Formula & Symmetry & Theory & 5d-projected electron count per Ir site in the occupied bands & Band center ε_5d − E$_F$ of occupied Ir states [eV] & 5s-projected electron count per Sb site in the occupied bands & Band center ε_5s − E$_F$ of occupied Sb states [eV] & 5p-projected electron count per Sb site in the occupied bands & Band center ε_5p − E$_F$ of occupied Sb states [eV] \\
\hline
Ir$_2$Sr$_3$Sb$_4$ & C2/m, #12 & r²SCAN+rVV10 & 8.3 & -2.87 & 1.7 & -9.82 & 3.9 & -3.21 \\